Calculated properties

monoclinic Ba₄Ge₅Si₂ (space group No. 10) | r²SCAN | absorption cross section per unit volume of a small sphere in water from 400 to 700 nm: 15 μm²/μm³ | absorption cross section per unit volume of a small sphere in water from 700 to 1350 nm: 7.6 μm²/μm³
Sr2Sn2N (space group P21/m) | r2SCAN+rVV10 | absorption cross section per unit volume of a small sphere in water from 400 to 700 nm: 12 μm²/μm³ | absorption cross section per unit volume of a small sphere in water from 700 to 1350 nm: 4.1 μm²/μm³
monoclinic V₅Pt (space group No. 12) | r²SCAN | absorption cross section per unit volume of a small sphere in water from 400 to 700 nm: 10 μm²/μm³ | absorption cross section per unit volume of a small sphere in water from 700 to 1350 nm: 3.2 μm²/μm³
Ca3Au7Si2 (space group P2/m) | r²SCAN | absorption cross section per unit volume of a small sphere in water from 400 to 700 nm: 23 μm²/μm³ | absorption cross section per unit volume of a small sphere in water from 700 to 1350 nm: 6.3 μm²/μm³
LaScAl6 (space group P-6m2) | r²SCAN | absorption cross section per unit volume of a small sphere in water from 400 to 700 nm: 10 μm²/μm³ | absorption cross section per unit volume of a small sphere in water from 700 to 1350 nm: 3.6 μm²/μm³
orthorhombic TiTa₅W₆ (space group No. 71) | r²SCAN | absorption cross section per unit volume of a small sphere in water from 400 to 700 nm: 14 μm²/μm³ | absorption cross section per unit volume of a small sphere in water from 700 to 1350 nm: 4.8 μm²/μm³
tetragonal Ca₂RhIr₃Sn₄ (space group No. 115) | r²SCAN | absorption cross section per unit volume of a small sphere in water from 400 to 700 nm: 24 μm²/μm³ | absorption cross section per unit volume of a small sphere in water from 700 to 1350 nm: 5.1 μm²/μm³
trigonal TaNbCS₂ (space group No. 156) | r2SCAN+rVV10 | absorption cross section per unit volume of a small sphere in water from 400 to 700 nm: 11 μm²/μm³ | absorption cross section per unit volume of a small sphere in water from 700 to 1350 nm: 12 μm²/μm³
tetragonal Ni₇AlAs₂ (space group No. 139) | r²SCAN | absorption cross section per unit volume of a small sphere in water from 400 to 700 nm: 21 μm²/μm³ | absorption cross section per unit volume of a small sphere in water from 700 to 1350 nm: 3.7 μm²/μm³
Pd3AgAu4 (space group C2/m) | r²SCAN | absorption cross section per unit volume of a small sphere in water from 400 to 700 nm: 21 μm²/μm³ | absorption cross section per unit volume of a small sphere in water from 700 to 1350 nm: 5.0 μm²/μm³
BaMg2InGe (space group I4mm) | r²SCAN | absorption cross section per unit volume of a small sphere in water from 400 to 700 nm: 17 μm²/μm³ | absorption cross section per unit volume of a small sphere in water from 700 to 1350 nm: 6.1 μm²/μm³
MnP-type CoAs | r²SCAN | absorption cross section per unit volume of a small sphere in water from 400 to 700 nm: 14 μm²/μm³ | absorption cross section per unit volume of a small sphere in water from 700 to 1350 nm: 4.6 μm²/μm³